crystal & symmetry & functional & remark & r²SCAN barrier height E_b for dissociative chemisorption of gaseous H₂ [eV] & ΔE‡_diss(H₂*, r²SCAN) [eV] & r2SCAN transition-state energy for H₂ dissociation [eV] & H₂ dissociated-state energy with the fragments next to each other (r2SCAN meta-GGA) [eV] \\
\hline
Ca₂Zr₃O₈ (02-1) & P-1 & DFT (r2SCAN) & on (02−1), next to O and Zr & 0.45 & 0.59 & 0.45 & -0.36 \\